| crystal | space group | system | functional | remark | computed lowest direct bandgap [eV] |
|---|---|---|---|---|---|
| tetragonal FrNa₂AsTe₄ | I4̄2m | - | PBEsol | - | 0.230 |
| hexagonal LiBa₂CuP₂ | P6̄m2 | - | PBEsol | - | 0.536 |
| trigonal Ga₅Al₃Se₇S | P3m1 | 1 GPa | LDA | - | 0.768 |
| tetragonal Be₃ZnO₄ | I4̄2m | - | TASK | - | 6.145 |
| ScAgSe2 | P-3m1 | at 1 GPa | PBE0 | - | 2.631 |
| trigonal Sc₂InAl₃N₆ | P3̄m1 | (0001)-plane biaxial strain: +1.6% | PBEsol | - | 2.021 |
| rhombohedral LuInSe₂ | R3m | - | DSH+SOC | - | 2.334 |
| LiYbO2 | I41/amd | - | r2SCAN | 4f levels left out | 5.415 |